| formula | symmetry | system | method | remark | result |
|---|---|---|---|---|---|
| RbTl5Br6 | C2/m | - | r2SCAN+rVV10 | - | DOS effective mass m_d* of the conduction band 0.69 mₑ; effective DOS N_c (T = 300 K) 1.4e+19 cm^-3; spacing of the two lowest CBs 0.66 eV; hole effective mass m_h* 0.77 mₑ; m_dh* 1.7 mₑ; valence band effective density of states N_v at 300 K 5.8e+19 cm^-3 |
| Sr3Mg2Bi4 | C2/m | - | r2SCAN+rVV10 | - | unscreened Drude plasma frequency ħω_p 2.32 eV; lowest principal unscreened plasma frequency 0.94 eV; energy of the lowest plasmon mode 10.65 eV; solar energy absorption of an opaque layer 60 %; luminous transmittance of a 10 nm thick film 43 %; spectral width of the indefinite-permittivity range 0.08 eV |
| alpha-PbO2-type germanium dioxide | Pbcn | germanium vacancy defect | r2SCAN with HSE06 band edges | further charges may be stable | unpaired electron number in the q = +1 state 1; unpaired electron number in the q = 0 state 0.00; unpaired electron number in the q = -1 state 3; unpaired electron number in the q = -2 state 2; unpaired electron number in the q = -3 state 1; unpaired electron number in the q = -4 state 0.00 |
| Fr2Cs3HBr4 | Cm | - | r²SCAN | - | Γ-point frequency of the computational cell's topmost phonon branch 420.3 cm^-1 |
| UZrRh6 | P4/mmm | - | r²SCAN | - | (ρλ)_max (worst transport axis) 11.4 ×10⁻¹⁶ Ω m² |
| yttrium tantalate (YTaO4) | Pmn2_1 | (110)-oriented surface, 9.7 Å thick film | r²SCAN | doubtful: the cells may differ in a second way, such as a distortion that only some of them made, so their differences needn't come from the stated change | γ_surf 0.62 J m⁻² |
| lanthanum fluoride (LaF3) | P-3c1 | 300 K | r²SCAN | - | third- to second-order force ratio F_3/F_2 in percent at classical thermal displacements 15; percent 4-phonon contribution to τ⁻¹ of heat-carrying phonons 16; percentage of lattice thermal conductivity from wave-like tunnelling 43 |
| MgV2Se4 | C2/m | - | r²SCAN | - | V–Se nearest-neighbor distance 2.47 Å; Mg–Se nearest-neighbor distance 2.70 Å |
| Rb2NiMnCl6 | R-3m | - | r2SCAN+U+rVV10 | - | Ni–Cl nearest-neighbor distance 2.41 Å; Mn–Cl nearest-neighbor distance 2.49 Å; Rb–Cl nearest-neighbor distance 3.49 Å |
| K3La3PtO8 | R-3m | - | r2SCAN shifted to the HSE06 gap | - | refractive index at 589 nm (E ⊥ c) 2.02; n_c(589 nm) 1.84 |
| YScN2 | Pmmn | -0.75% biaxial strain parallel to (001) | HSE06 | - | theoretical E_g 0.93 eV |
| La2Ag2Ti3O10 | I4/mmm | - | r²SCAN | - | ΔE_hull 38 meV atom⁻¹; atomization energy per atom 6.23 eV per atom; ρ 6.24 g/cm³ |